First-principles data

| crystal | symmetry | functional | result |
|---|---|---|---|
| AlCsI4 | P212121, no. 19 | r2SCAN | cell volume 1239 Å³; number of atoms in the cell 24 |
| CdCu2Pd4Y | R-3m, no. 166 | r2SCAN | cell volume (hexagonal axes, 24 atoms) 385.4 Å³; volume per atom 16.06 Å³ |
| Li3FeF6 | C2/m | r2SCAN+U | cell volume 209.6 Å³; number of formula units Z 2; volume per atom 10.48 Å³ |
| cubic perovskite BaO3Ti | - | rigid-ion Morse (force field) | cell volume 64.12 Å³; number of atoms in the cell 5 |
| Cs2HgI4 | P21/m | r2SCAN+rVV10 | cell volume 660.4 Å³; number of atoms in the cell 14 |
| Cr2Ga | I4/mmm, no. 139 | PBEsol | cell volume 72.50 Å³; number of formula units Z 2; volume per atom 12.08 Å³ |
| Ga2LaPt2Y | P-3m1, no. 164 | r2SCAN | cell volume (Z = 1) 127.4 Å³ |
| PbSnS2 | Cm | PBEsol | cell volume 592.2 Å³; number of atoms in the cell 24 |